Within r2SCAN+rVV10, As6Ca3UY2 in C2/m is found to have an E_hull of 29 meV/atom, a cohesion energy of 4.76 eV/atom, a density ρ of 5.43 g/cm³ and an energy of formation including the spin-orbit interaction of -1.473 eV/atom.